Simulation summary

GGA-PBEsol predicts that OsO2 (P42/mnm) (+3% biaxial strain in the (001) plane, other dimensions held) (remark: without LO-TO splitting) has a highest zone-center phonon frequency of 631 cm-1. Measurements on unstrained OsO2 (rutile, P42/mnm) find a highest zone-centre phonon of 727 cm⁻¹ (B2g, highest of Raman-active modes only, Raman scattering).
r²SCAN gives orthorhombic Ac3AlS6 (actinium aluminum sulfide) (Cmc21) (remark: without LO-TO splitting) a highest zone-center phonon frequency of 435 cm-1.